Compound  Space group  Case  Theory  Remark  Result  lab value
orthorhombic Mg2ZnCdPt2O8  #44  -  DFT-PBEsol  -  orientationally averaged effective hole mass (harmonic average) 1.783 m₀; arithmetic mean of the Voigt and Reuss shear moduli 48.83 GPa; E_Hill 131.8 GPa; max. Γ phonon freq. (computed cell) 668.8 cm^-1; excess enthalpy over a mechanical mixture of Imma MgZnPtO4 and Imma MgCdPtO4 11.73 meV per atom; Poisson's ratio (Hill) 0.350  -
triclinic LiCuSiS3  #1  superlattice with 1/1 periodicity  DFT-PBEsol  doubtful  orientationally averaged effective hole mass (harmonic average) 0.692 m₀  -
tetragonal K3In2Br5  #139  -3.6% (100) biaxial strain, out-of-plane dimension fixed  DFT-r2SCAN  -  orientationally averaged effective hole mass (harmonic average) 0.397 m₀; E_strained − E_unstrained 13.43 meV per atom; average in-plane stress (tensile positive) -1.744 GPa  -
trigonal HfZr3S3Se5  #156  -  r²SCAN+D3(BJ)  -  orientationally averaged effective hole mass (harmonic average) 0.292 m₀; arithmetic mean of the Voigt and Reuss shear moduli 24.65 GPa; E_Hill 60.11 GPa; c11 129.2 GPa; c12 26.06 GPa  -
monoclinic SnPbCdO2Cl2  #8  -  BEEF-vdW  doubtful  orientationally averaged effective hole mass (harmonic average) 2.385 m₀  -
rhombohedral K2InBiCl6  #146  -  DFT-PBEsol  -  orientationally averaged effective hole mass (harmonic average) 0.403 m₀; arithmetic mean of the Voigt and Reuss shear moduli 5.15 GPa; E_Hill 14.09 GPa; c11 26.68 GPa; c12 17.35 GPa  -
tetragonal KLiB2O4  #82  -  DFT (LDA)  -  orientationally averaged effective hole mass (harmonic average) 2.079 m₀  -
orthorhombic Rb2Ag2HfO4  #21  -  revTPSS  -  orientationally averaged effective hole mass (harmonic average) 1.458 m₀  -
tetragonal B2CSe  #122  -  LMBJ  -  orientationally averaged effective hole mass (harmonic average) 0.387 m₀  -
triclinic C5H12Cl2N4OZn  #2  -  rVV10  doubtful  orientationally averaged effective hole mass (harmonic average) 4.538 m₀  -
rhombohedral BaGa2B2O7  #155  -  DFT-PBEsol  doubtful  orientationally averaged effective hole mass (harmonic average) 8.291 m₀  -
monoclinic C  #12  -1% axial strain in the [100] direction  vdW-DF2  -  orientationally averaged effective hole mass (harmonic average) 0.554 m₀; E_strained − E_unstrained 2.095 meV per atom; tension-positive uniaxial stress -10.42 GPa  unstrained C (diamond, Fd-3m): hole mass = 1.1 m_e (300 K)